{"formula": "TbHoZn2As2O2", "sg": "P4mm", "xc": "DFT (r2SCAN)", "field gradient Vzz (Zn) [×10²¹ V/m²]": -0.86, "field gradient's asymmetry (Zn)": 0.44, "quadrupole coupling size (Zn) [MHz]": 2.54, "highest NQR line (Zn) [MHz]": 0.737}
{"formula": "Rb2MnU2Se6", "sg": "C2/m", "xc": "r2SCAN+rVV10", "formation energy [eV/atom]": -1.43}
{"formula": "hexagonal Hf₂N₂S", "sg": "#194", "case": "at 300 K", "xc": "DFT (r2SCAN)", "frequency below which heat is carried in 100 nm grains (50%) [cm-1]": 101, "frequency below which heat is carried in 100 nm grains (90%) [cm-1]": 209}
{"formula": "orthorhombic FrAuS", "sg": "#63", "xc": "r2SCAN+rVV10", "electron density of states mass [m_e]": 0.78, "effective density of conduction states at 300 K [per cm³]": 1.7e+19, "distance to the next conduction band [eV]": 0.21, "hole mass [m_e]": 1.1, "hole density of states mass [m_e]": 1.4, "effective density of valence states at 300 K [per cm³]": 4.2e+19}
{"formula": "WMo3Se8", "sg": "P-6m2", "xc": "r2SCAN+rVV10", "shear modulus [GPa]": 36, "Young's modulus [GPa]": 86}
{"formula": "cubic Fr₂RbAmCl₆", "sg": "#225", "xc": "r2SCAN+rVV10", "energy above hull [meV/atom]": 40, "density [g/cm³]": 4.35, "formation energy with spin-orbit coupling [eV/atom]": -2.352}
{"formula": "orthorhombic Ti₅MnRu₆", "sg": "#71", "xc": "DFT (r2SCAN)", "shear modulus [GPa]": 110, "Young's modulus [GPa]": 282, "Poisson ratio": 0.29, "density [g/cm³]": 8.72, "hydrostatic bulk modulus [GPa]": 223, "universal anisotropy index": 0.15}
{"formula": "Al₃Zr on an a-Al₂O₃ substrate", "xc": "r2SCAN with HSE06 band edges", "remark": "a learned potential made the glass; doubtful", "hole barrier [eV]": 4.641}
{"formula": "P63mc GaN(11-20) on P4/nmm SnO(001)", "xc": "r2SCAN+rVV10 with HSE06 band edges", "valence offset (film less substrate) [eV]": -1.08, "conduction offset (film less substrate) [eV]": 1.88}
{"formula": "orthorhombic TiCrRu₄Ir₂", "sg": "#65", "xc": "DFT-PBEsol", "bulk modulus [GPa]": 311}
{"formula": "tetragonal Fe₃Co₄Al", "sg": "#123", "xc": "DFT-PBEsol", "electron phonon coupling lambda (carriers by spin, minority)": 0.29, "transport electron phonon coupling (carriers by spin, minority)": 0.33}
{"formula": "monoclinic C₄H₈Cl₂CoO₂", "sg": "#15", "case": "at 300 K", "xc": "r2SCAN+rVV10", "frequency below which heat is carried in 100 nm grains (50%) [cm-1]": 49}